Calculated properties

MnPt$_{9}$Y$_{2}$ (space group P4/mmm) / r²SCAN / Y 4d orbital occupancy per atom 2.2 / normalized first moment of the occupied Y 4d projected density of states about E<sub>F</sub> -3.41 eV / Mn 3d orbital occupancy per atom 5.4 / normalized first moment of the occupied Mn 3d projected density of states about E<sub>F</sub> -2.83 eV / Pt 5d orbital occupancy per atom 9.0 / normalized first moment of the occupied Pt 5d projected density of states about E<sub>F</sub> -3.15 eV